First-principles data

Cs2NaErF6 in Fm-3m; r2SCAN meta-GGA; formation energy -3.6 eV per atom
Ti6Rh7Al16 in Fm-3m; r2SCAN meta-GGA; formation energy -0.8 eV per atom
YPd₂ZnGa₂ in P-3m1; WC (remark: doubtful: it includes the strain energy of another functional's geometry); formation energy -0.7 eV per atom
GaSeBr in Pnnm; HSE06+D3; formation energy -0.8 eV per atom